Computed values

Q: What does PET-OMat-S (machine-learned potential) give for AgCu$_2$Sn (P$\bar{6}$m2, hexagonal)?
A: The volume of the unit cell is 73.14 Å³ and the number of formula units Z is 1.

Q: What does r²SCAN give for Ti2MoC2 (Cm)?
A: The conventional cell volume is 116.3 Å³ and the number of formula units Z is 2.

Q: What does GGA-PBEsol give for Ba$_3$CaAg$_4$Se$_2$Te$_2$F$_4$ (I4mm, tetragonal)?
A: The cell volume V is 707.1 Å³ and the number of atoms in the cell is 32.

Task: estimate the GGA-PBEsol result for InScAl$_4$N$_6$ (Cm, monoclinic).
Answer: unit cell volume 283.1 Å³ and number of atoms in the cell 24

Task: estimate the GGA-PBEsol result for Hg$_2$B$_5$O$_9$Cl·H$_2$O (P1, triclinic).
Answer: volume of the conventional unit cell 213.6 Å³ and number of formula units Z 1

Task: estimate the HSE result for CaPt$_2$ZnSi (P4/nmm, tetragonal).
Answer: unit cell volume 179.8 Å³ and number of formula units Z 2

Q: What does r²SCAN give for IrNiCu$_2$Ag$_3$ (Cm, monoclinic)?
A: The conventional cell volume (Z = 2) is 198.7 Å³.

Q: What does GGA-PBEsol give for L21 ZrCu$_2$Al?
A: The unit-cell volume (Z = 4) is 234.7 Å³.

Task: estimate the r²SCAN result for Mg$_4$Ir$_2$In$_5$ (P2/m, monoclinic).
Answer: volume of the unit cell 228.6 Å³ and number of atoms in the cell 11

Task: estimate the r²SCAN result for Pb$_2$CdSnS$_4$ (P4mm, tetragonal).
Answer: cell volume V (Z = 1) 198.6 Å³

Task: estimate the r²SCAN result for Na$_3$ErV$_2$O$_8$ (P2$_1$/c, monoclinic).
Answer: unit cell volume 377.4 Å³ and number of formula units Z 2

Q: What does PET-OMAD-S (machine-learned potential) give for In (Cmce, orthorhombic)?
A: The unit cell volume (8 atoms) is 225.0 Å³.

Task: estimate the DFT-LDA result for HgSe (P3$_2$21, trigonal) (remark: doubtful: it relaxed to a cell whose proportions differ from the given one's by over 8%).
Answer: cell volume (Z = 3) 136.8 Å³

Q: What does GFN1-xTB (tight binding) give for RuCo2NiSi8 (Pmmm)?
A: The volume of the conventional unit cell (12 atoms) is 175.3 Å³.

Task: estimate the DFT-LDA result for SnSe (P4/nmm, tetragonal).
Answer: cell volume 104.7 Å³ and number of formula units Z 2

Task: estimate the r²SCAN result for BaIrAlO6 (P-31m).
Answer: volume of the unit cell (18 atoms) 257.0 Å³